* SnNiSc (P-62m): DFT (r2SCAN) incompressibility 115 GPa
* VGa2CaO6 (C2/c): r²SCAN+U maximum local spin magnetic moment μ_spin within a sphere 0.74 μB